Calculated properties

| Crystal | Space group | Case | Method | Remark | Result |
|---|---|---|---|---|---|
| TiPt₃/GaN(101̄0) | - | - | r²SCAN | - | interfacial energy 1.32 J/m2 |
| HfSe₂ | P3̄m1, no. 164 | temperature: 600, bands: hse06, carriers: electrons, doping: 19 | r2SCAN's bands fitted to HSE06's (with spin-orbit coupling) | - | energy gap Eg of the band structure used, at the HSE06+SOC level 0.65 eV |
| WSe₆ICl₆ | P1̄, no. 2 | - | r2SCAN+U+rVV10 | - | energy above hull (E_hull) 0.0 meV atom⁻¹; volumetric mass density 4.26 g/cm^3 |
| Pd₄Cu₃In₂ | C2/m, no. 12 | - | PBEsol | - | volume 14.6 Å³ per atom |
| La₃Ge₅ | Fdd2, no. 43 | - | r²SCAN | - | electron occupation of the 4p subshell per germanium atom 2.7; Ge 4p-band center vs. EF (occupied states) -2.75 eV |
| La₂O | P4/mmm, no. 123 | - | r²SCAN | - | Δa/a0 in percent at a ΔV/V0 of 1% 0.37; percent change in lattice parameter c per 1% change in volume 0.26 |
| ZnTi(BO₃)₂ | P2₁/c, no. 14 | Ti vacancy, in the growth regime where the defect forms most readily | r2SCAN with HSE06 band edges | - | formation energy in the +4 charge state with the Fermi level at the valence band maximum 3.05 eV; formation energy in the +3 charge state with the Fermi level at the valence band maximum 3.55 eV; formation energy in the +1 charge state with the Fermi level at the valence band maximum 5.64 eV; formation energy in the 0 charge state with the Fermi level at the valence band maximum 7.17 eV; formation energy in the -1 charge state with the Fermi level at the valence band maximum 9.55 eV; formation energy in the -2 charge state with the Fermi level at the valence band maximum 11.40 eV |
| C₁₀H₈CoN₂S₂ | C2/c, no. 15 | - | r2SCAN+rVV10 | - | m*e (∥ layers) 40 m0; electron DOS effective mass 16 m0; NC (300 K) 1.6e+21 cm⁻³; gap to the next-higher conduction band in the same spin channel 0.00 eV; effective mass of a hole (m*h) 11 m0; in-plane mh* 8.0 m0 |
| Ni3Ti5Cl24 | P-31m | - | r2SCAN+U+rVV10 | the magnetic order is undecided | total magnetic moment per atom 0.06 Bohr magnetons per atom |
| GaTiN | Pmmn, no. 59 | - | r²SCAN | - | volume 12.5 Å³ per atom |
| Ge₂I₃Br | C2/m, no. 12 | - | r2SCAN+rVV10 | - | volume 34.4 Å³ per atom |
| Ba4HfGe3O12 | P4/mmm | - | r²SCAN | - | frequency of the lowest Γ-point optical mode (negative values denote imaginary frequencies) 61.52 cm^-1; orientationally averaged electronic relative permittivity εr,∞ 4.611; static refractive index n(0) averaged over directions 2.147 |
| Ca₂CrRhO₆ | P2₁/c, no. 14 | - | r2SCAN+U | - | calculated E_CBM − E_VBM in the gapped spin channel 1.85 eV |
| Na₂LiAu₃C₆ | R32, no. 155 | - | SevenNet-l3i5+D3(BJ) (machine-learned potential) | - | E_f 0.31 eV/atom |
| CaPuV₂O₈ | I4̄m2, no. 119 | - | r2SCAN shifted to the HSE06 gap | - | threshold energy for direct absorption of 1 per micrometer 3.28 eV; calculated excess of the optical onset over the energy gap 0.01 eV; threshold energy for direct absorption of 10 per micrometer 3.41 eV; direct contribution to the absorption coefficient at 589 nm 0.00 per μm; ideal PCE at 0.5 μm absorber thickness (direct transitions only) 2.3 % |
| Ba₂WS₅ | Pnma, no. 62 | - | r²SCAN | - | volumetric mass density 4.69 g/cm^3; cohesive energy 4.90 eV/atom |